When Hf₃Ag₄Sn₄ (space group P4̄3m) is calculated with r2SCAN, the volume of the conventional unit cell is 261.8 Å³ and the number of atoms in the cell is 11.
We ran PET-OMat-S+D3(BJ) (machine-learned potential) on WSSe (space group P-3m1) and found that its volume of the unit cell (6 atoms) is 112.8 Å³.